DFT results

When HfNb$_2$O$_7$ (P2$_1$/c) is calculated with r2SCAN+rVV10, the volume is 12 Å³/atom. When Ag$_4$Ga$_3$ (R$\bar{3}$) is calculated with r2SCAN, the permittivity at 633 nm (ε1) is -22 and the permittivity at 633 nm (ε2) is 21. We ran r2SCAN on BrGa$_3$Na$_4$O$_{12}$Si$_3$ (P$\bar{4}$3n) and found that its energy above hull is 0.0 meV/atom, its cohesive energy is 5.18 eV/atom and its density is 2.99 g/cm³. When a neutral vacancy on the copper sublattice in Cu$_4$GeLaP$_2$ (P4/nmm) (Cu-rich limit) is calculated with r2SCAN, the unrelaxed formation energy is 0.29 eV and the change of net moment is 0.0 μB. We ran r2SCAN on CSY$_4$ (P2/m) and found that its states at the Fermi level per eV per atom of its element (Y 4d) is 0.50, its states at the Fermi level per eV per atom of its element (C 2p) is 0.071 and its states at the Fermi level per eV per atom of its element (S 3p) is 0.023. When CsLiMgS$_2$ (I$\bar{4}$m2) is calculated with r2SCAN+rVV10, the hole mass (in the ab plane) is 2.3 m_e and the hole mass (along c) is 1.8 m_e. When the (10-10) surface of PtAuIn2 (P-3m1) (ending in In over PtAu) is calculated with r2SCAN, the tensile surface stress averaged over directions is -0.5 N/m. We ran MACE-MPA-0+D3(BJ) (machine-learned potential) on a sheet of ScAgP2Se6 (P-31c) (2 layers) and found that its cleavage energy is 0.4 J/m2. We ran HSE06 + SOC on the Ge/ZnSeTe (6.25% Te) heterojunction, strained to Ge (110) (remark: this method failed a lab check: barrier for electrons) and found that its electron barrier from the first layer into the second is 0.076 eV. We ran r2SCAN on BaO$_6$SiTe (P312) (temperature: 300 K) and found that its frequency below which heat is carried in 100 nm grains (50%) is 93 cm-1 and its frequency below which heat is carried in 100 nm grains (90%) is 265 cm-1. When RbFe2SnBr8 (P1) is calculated with r2SCAN+U+rVV10 shifted to the HSE06 gap, the refractive index at 589 nm (at 48° from a) is 2.23, the refractive index at 589 nm (at 29° from b) is 2.27 and the refractive index at 589 nm (at 23° from c) is 2.29. We ran r2SCAN+rVV10 on tantalum diselenide (Pm) and found that its electron mass (at 6° from a) is 0.97 m_e, its electron mass (along b) is 1.3 m_e and its electron mass (at 6° from the normal to the ab plane) is 17 m_e. When LiMgNaSe$_4$Zr (P2/m) (under uniaxial strain of -1% in the [100] direction) is calculated with AK13, the calculated smallest direct gap is 1.153 eV. We ran r2SCAN on As$_2$Sc$_2$Se$_3$Te$_3$ (Pm) (at 4 GPa) and found that its volume is 24 Å³/atom. We ran r2SCAN on Ca2Al2O5 (Ima2) and found that its magnetic moment is 0.0 μB/atom. When the (001) surface of W2C (Pbcn) (ending in half a plane of C over W) is calculated with r2SCAN, the tensile surface stress averaged over directions is 2.9 N/m.